Computed values

r²SCAN+rVV10 gives orthorhombic Bi3Te (space group Pmmn) an electric field gradient V_zz at Te of 0.75 ×10²¹ V/m² and an asymmetry parameter η of the Te EFG tensor of 0.04.